Simulation summary

[N12] MnGe3Te4 (space group R-3m, rhombohedral): cell volume V (hexagonal axes, 24 atoms) = 588.0 Å³
[SevenNet-0 (machine-learned potential)] 3C-Ag: cell volume V (4 atoms) = 72.38 Å³
[DFT (r2SCAN)] TaLuSrRaO6 (space group R3, rhombohedral): conventional cell volume (hexagonal axes, Z = 3) = 437.1 Å³, volume per atom = 14.57 Å³
[DFT (r2SCAN)] double perovskite OsCa3O6: conventional cell volume (Z = 2) = 254.6 Å³, volume per atom = 12.73 Å³
[DFT (r2SCAN)] melilite-type Be2La2GeO7: cell volume V = 292.8 Å³, number of atoms in the cell = 24
[DFT-PBEsol] Sn (space group Fm-3m): unit-cell volume = 106.4 Å³, number of atoms in the cell = 4, volume per atom = 26.61 Å³
[DFT (r2SCAN)] K8Sc9Zr18O18N18 (space group Cm): unit cell volume (Z = 2) = 1855 Å³
[hybrid DFT (HSE06)] Ga3CuIn2O6 (space group C2/m, monoclinic): unit cell volume (Z = 2) = 292.9 Å³
[PET-OMAD-S (machine-learned potential)] ZnBa (space group Pm-3m, cubic): cell volume V = 63.84 Å³, number of formula units Z = 1, volume per atom = 31.92 Å³
[DFT-PBEsol] Ga2In2NAs3 (space group Pm, monoclinic): unit cell volume (Z = 1) = 173.1 Å³
[DFT (r2SCAN)] LaGaO3 (space group Cmcm): cell volume V (Z = 4) = 241.0 Å³, volume per atom = 12.05 Å³
[DFT-PBEsol] PtNiS2 (space group P-3m1, trigonal): cell volume V = 57.85 Å³, number of formula units Z = 1
[DFT (r2SCAN)] AcMg2Pd2 (space group I4/mmm): volume of the unit cell = 224.6 Å³, number of formula units Z = 2
[DFT-PBE] L11 CuPt (space group R-3m, rhombohedral): conventional cell volume (hexagonal axes) = 84.01 Å³, number of formula units Z = 3
[HISS] VPd2Ag (space group P4/mmm): volume of the conventional unit cell = 60.19 Å³, number of formula units Z = 1
[DFT (r2SCAN)] Na2Ru(NO)(NO2)4(OH)·2H2O (space group C2/m): cell volume V = 1163 Å³, number of atoms in the cell = 100
[DFT (LDA)] Zn2Sr (space group Cmmm, orthorhombic) (remark: doubtful: the cell's symmetry or starting geometry may have kept it from a lower structure): unit cell volume (6 atoms) = 137.1 Å³, volume per atom = 22.84 Å³
[PBE0] HfLuCaO3N (space group Pnma, orthorhombic): unit cell volume = 348.9 Å³, number of formula units Z = 4, volume per atom = 12.46 Å³
[r2SCAN+rVV10] ThPdBaSe3 (space group Cmcm, orthorhombic): unit cell volume (24 atoms) = 638.9 Å³
[DFT (r2SCAN)] InScS3 (space group I4_1/amd, tetragonal): volume of the unit cell = 1873 Å³, number of atoms in the cell = 80
[DFT (r2SCAN)] Ga2Au4CuSr (space group R-3m, rhombohedral): unit-cell volume (hexagonal axes) = 469.7 Å³, number of atoms in the cell = 24, volume per atom = 19.57 Å³
[DFT (r2SCAN)] Fe2LaBaO5 (space group P4/mmm, tetragonal) (remark: doubtful): volume of the unit cell = 121.8 Å³, number of formula units Z = 1
[r2SCAN+D3(BJ)] 4Hb-TaS2 (space group P6_3/mmc, hexagonal): unit cell volume = 229.7 Å³, number of formula units Z = 4
[DFT (r2SCAN)] RhNiSc2 (space group P4/mmm, tetragonal): cell volume V = 64.60 Å³, number of atoms in the cell = 4